[r²SCAN+rVV10] orthorhombic SrBi2Ta2O9(100)/orthorhombic Au2O3(010): ideal work of separation = 1.85 J/m^2, shortest interfacial contact distance = 1.98 Å, interfacial dipole energy = -0.864 eV
[HSE06] LiClO4·3H2O in P63mc, (10-10) surface, ending in half a plane of Li over 2 H, from the bulk band edges: surface EA = 1.1 eV
[r2SCAN] PdSiP in C2/m: DOS at the Fermi level = 0.084 per eV per atom
[PBEsol] Mo2RuCu in P4mm: density of electronic states g(E) within roughly 0.2 eV on either side of the Fermi level = 1.015 states/eV per atom, Fermi velocity averaged over the Fermi surface = 2.588 10⁵ m/s, isotropic shear modulus μ (Hill approximation) = 63.03 GPa, Young's modulus (Voigt–Reuss–Hill average) = 175.2 GPa, elastic constant C11 = 316.5 GPa, elastic constant C12 = 262.6 GPa